Task: estimate the r2SCAN+rVV10 result for YNi2B2C (space group I4/mmm).
Answer: formation energy -0.57 eV per atom

Task: estimate the PBEsol result for HfTi3N4 (space group Cmmm).
Answer: formation energy -1.88 eV per atom

Q: What does r2SCAN+U give for Fe3(AsO4)2(O2)4 (space group P1)?
A: The formation energy is -0.94 eV per atom.

Q: What does r2SCAN give for CaAuAlO4 (space group P21/c)?
A: The formation energy is -2.23 eV per atom.

Task: estimate the r2SCAN result for Ba4CaGe (space group P21/m).
Answer: formation energy -0.30 eV per atom

Task: estimate the r2SCAN result for CaPt4Ga2 (space group P42/mnm).
Answer: formation energy -0.83 eV per atom

Q: What does r2SCAN+U give for Tm2V2O7 (space group P-1)?
A: The formation energy is -3.23 eV per atom.

Q: What does r2SCAN give for MoCrIr2 (space group Pmm2)?
A: The formation energy is -0.29 eV per atom.

Q: What does PBEsol give for BaSr2FeO5 (space group Immm) (remark: doubtful)?
A: The formation energy is -2.40 eV per atom.

Q: What does SG4 give for Ba2AlAu (space group P3m1) (remark: doubtful: it includes the strain energy of another functional's geometry)?
A: The formation energy is -0.27 eV per atom.

Task: estimate the r2SCAN result for CaBiOsO6 (space group P-31c).
Answer: formation energy -1.64 eV per atom

Q: What does r2SCAN give for CsNa3Li12Ge4O16 (space group I4/m)?
A: The formation energy is -2.08 eV per atom.